Simulation summary

At the HSE level, orthorhombic Ca2CoPdO5 in Cmc21 shows a theoretical band gap of 1.37 eV.
At the r2SCAN+rVV10 level, RuB2 (110) on AgLaOS (001) shows a shortest distance across of 2.12 Å and an interface dipole of 1.05 eV.
According to r²SCAN, rhombohedral LaIr4Se8 in R-3m has a plasma frequency of 1.58 eV, a rms Fermi velocity of 2.02 ×10⁵ m/s, a resistivity times mean free path of 43.0 ×10⁻¹⁶ Ω m², a lowest plasma frequency of 1.28 eV, a highest plasma frequency of 1.71 eV and a resistivity times mean free path along best axis of 38.8 ×10⁻¹⁶ Ω m².
At the r2SCAN+U level, tetragonal Sr2YCu2CrO8 in P4/mmm shows a density of 5.83 g/cm³.